Simulation summary

crystal; system; functional; remark; number of unpaired spins in charge state 0; number of unpaired spins in charge state -1
huntite-type YAl3(BO3)4; Mg-for-Al substitution (Mg_Al); r2SCAN with HSE06 band edges; further charges may be stable; 1; 0.00